With DFT-HSE06, we obtain for Ca incorporated on the Na sublattice in sodium silver oxide (Na$_{3}$AgO$_{2}$) [Ibam, No. 72] (site 4a at 0 0 0.25) an E(+1/0) - E$_{VBM}$ of 2.08 eV and an E$_{CBM}$ - E(+1/0) of 0.20 eV. With DD-RSH-CAM, we obtain for interstitial H in Sc$_{2}$O$_{2}$S [P6$_{3}$/mmc, No. 194] an E(+1/-1) - E$_{VBM}$ of 2.21 eV and an E$_{CBM}$ - E(+1/-1) of 1.60 eV. Calculations on interstitial H in silver zinc aluminum sulfide (AgZn$_{2}$AlS$_{4}$) [I-42m, No. 121] with r2SCAN with HSE06 band edges yield an E(+1/-1) - E$_{VBM}$ of 2.03 eV and an E$_{CBM}$ - E(+1/-1) of 1.06 eV. Calculations on interstitial C paired with a substitutional Si impurity in C [Fd-3m, No. 227] with DFT-r2SCAN yield an E(+1/0) - E$_{VBM}$ of 0.44 eV and an E(0/-2) - E$_{VBM}$ of 3.33 eV. Calculations on La incorporated on the Ca sublattice in tilasite (CaMgAsO$_{4}$F) with DFT-HSE06 yield an E(+1/-1) - E$_{VBM}$ of 5.25 eV and an E$_{CBM}$ - E(+1/-1) of 1.07 eV. With r2SCAN+rVV10 with HSE06 band edges, we obtain for an Y vacancy in YSbS$_{3}$ [P2$_{1}$/m, No. 11] (remark: further charges may be stable) an E(+3/+1) - E$_{VBM}$ of 0.15 eV, an E$_{CBM}$ - E(+3/+1) of 1.23 eV, an E(+1/-1) - E$_{VBM}$ of 0.31 eV, an E$_{CBM}$ - E(+1/-1) of 1.07 eV, an E(-1/-3) - E$_{VBM}$ of 0.36 eV and an E$_{CBM}$ - E(-1/-3) of 1.02 eV. With r2SCAN with HSE06 band edges, we obtain for K incorporated on the Ba sublattice in BaAl$_{2}$O$_{7}$B$_{2}$ [R32, No. 155] (remark: further charges may be stable) an E(0/-1) - E$_{VBM}$ of 1.52 eV and an E$_{CBM}$ - E(0/-1) of 4.86 eV. With r2SCAN with HSE06 band edges, we obtain for Cr incorporated on the Nb sublattice in R-Nb$_{2}$O$_{5}$ an E(0/-1) - E$_{VBM}$ of 2.35 eV, an E$_{CBM}$ - E(0/-1) of 1.37 eV, an E(-1/-2) - E$_{VBM}$ of 2.73 eV and an E$_{CBM}$ - E(-1/-2) of 1.00 eV. Calculations on Mg on Al's site in GaAl2N3 [Cc] (site 4a at 0 0.25 0.5) with r2SCAN with HSE06 band edges (remark: further charges may be stable) yield an E(0/-1) - E$_{VBM}$ of 1.06 eV and an E$_{CBM}$ - E(0/-1) of 3.51 eV. With r2SCAN with HSE06 band edges, we obtain for S incorporated on the As sublattice in skutterudite CoAs$_{3}$ [Im-3, No. 204] (remark: further charges may be stable) an E(+1/0) - E$_{VBM}$ of 0.59 eV and an E$_{CBM}$ - E(+1/0) of 0.02 eV. Calculations on Al on Zr's site next to Ta on Hf's site in HfZrO4 [Pc] (an ordered alloy) with PBE0 (remark: some electrons of Al_Zr–Ta_Hf(-3) may be the host's own) yield an E(-2/-3) - E$_{VBM}$ of 5.61 eV. With r2SCAN+rVV10 with HSE06 band edges, we obtain for a Se vacancy in barium gallium selenide (BaGa$_{2}$Se$_{4}$) [Cccm, No. 66] (site 8l at 0.24 0.91 0) an E(-1/-2) - E$_{VBM}$ of 2.74 eV and an E$_{CBM}$ - E(-1/-2) of 0.07 eV.